{"formula": "half-Heusler LiInSn", "xc": "HSE06 + spin-orbit coupling", "undoped Seebeck coefficient with scattering by density of states (300 K) [μV/K]": -27, "undoped Seebeck coefficient with scattering by density of states (600 K) [μV/K]": -21, "undoped Seebeck coefficient with scattering by density of states (900 K) [μV/K]": -6}
{"formula": "rhombohedral Sr3GeN3", "sg": "R-3", "xc": "r2SCAN + spin-orbit coupling", "remark": "The undoped crystal's own electrons and holes change the coefficient by 10 μV/K or more up to 10¹⁹ per cm³ at 600 K and up to 10²⁰ at 900 K, and the second set's often at heavier doping and lower temperature too. Those values, of which some even have their sign reversed, hang on the gap, and on giving electrons and holes the same relaxation time. r2SCAN usually makes a gap too narrow. HSE06 gives these bands a gap of 0.79 eV", "undoped Seebeck coefficient with scattering by density of states (300 K) [μV/K]": -472, "undoped Seebeck coefficient with scattering by density of states (600 K) [μV/K]": -296, "undoped Seebeck coefficient with scattering by density of states (900 K) [μV/K]": -221}
{"formula": "hexagonal TbCuPb", "sg": "P63mc", "xc": "r2SCAN + spin-orbit coupling", "remark": "The undoped crystal's own electrons and holes change the coefficient by 10 μV/K or more up to 10²⁰ per cm³ at 300 K, up to 10²⁰ at 600 K and up to 10²¹ at 900 K, and the second set's often at heavier doping and lower temperature too. Those values, of which some even have their sign reversed, hang on the overlap, and on giving electrons and holes the same relaxation time. r2SCAN can close a real gap. In the DFT code and without spin-orbit coupling, HSE06 gives these bands no gap", "undoped Seebeck coefficient with scattering by density of states (300 K) [μV/K]": 9, "undoped Seebeck coefficient with scattering by density of states (600 K) [μV/K]": 24, "undoped Seebeck coefficient with scattering by density of states (900 K) [μV/K]": 28}
{"formula": "orthorhombic BiIn2S4", "sg": "Imma", "xc": "HSE06 + spin-orbit coupling", "undoped Seebeck coefficient with scattering by density of states (300 K) [μV/K]": 11, "undoped Seebeck coefficient with scattering by density of states (600 K) [μV/K]": 20, "undoped Seebeck coefficient with scattering by density of states (900 K) [μV/K]": 28}
{"formula": "GeSb2Te4", "sg": "Pbam", "xc": "HSE06 + spin-orbit coupling", "undoped Seebeck coefficient with scattering by density of states (300 K) [μV/K]": -506, "undoped Seebeck coefficient with scattering by density of states (600 K) [μV/K]": -246, "undoped Seebeck coefficient with scattering by density of states (900 K) [μV/K]": -159}